crystal, space group, case, functional, result
Hf7 O16 Zr1, P-1, "(100)-oriented surface, terminated by 2 O over 2 O and HfZrO2, from the bulk band edges", r2SCAN meta-GGA, surface ionisation energy 6.27 eV
Ga1 Mg1 Mn2 O6, P1, -, r2SCAN+U, one-dimensional r.m.s. amplitude of vibration of magnesium atoms at 298 K 0.071 Å; one-dimensional r.m.s. amplitude of vibration of manganese atoms at 298 K 0.057 Å; one-dimensional r.m.s. amplitude of vibration of gallium atoms at 298 K 0.062 Å; one-dimensional r.m.s. amplitude of vibration of oxygen atoms at 298 K 0.070 Å